Computed values

rock-salt SrSe by GW (G₀W₀@PBE) -> computed band gap 3.46 eV; vs experiment: optical gap = 3.73 eV (NaCl type, 300 K, absorption edge)